First-principles data

compound & space group & theory & remark & result \\
\hline
HfMnZn$_{4}$ & F$\bar{4}$3m & r²SCAN & - & net magnetisation 0.00 μB per formula unit \\
NbCrP$_{3}$ & P4/nmm & r2SCAN+rVV10 & - & net magnetisation 0.00 μB per formula unit \\
Sb$_{2}$Te$_{3}$ & P$\bar{3}$c1 & r2SCAN+rVV10 & - & net magnetic moment 0.00 μB per formula unit \\
Au$_{2}$AlGe$_{3}$As & Pmma & r²SCAN & - & total spin moment per formula unit 0.00 μB \\
Sc$_{6}$SiS$_{4}$ & Cmcm & r²SCAN & the magnetic order is undecided & magnetic moment per formula unit 0.00 μB \\
LaCo$_{2}$As$_{2}$ & I4/mmm & GGA-PBEsol & - & total magnetic moment per formula unit 1.65 Bohr magnetons \\
YRhCd$_{2}$ & Cmcm & r²SCAN & - & magnetic moment 0.00 μB/formula unit \\
PbTiGeO$_{6}$ & P312 & r2SCAN+rVV10 & - & net moment per formula unit 0.00 μB \\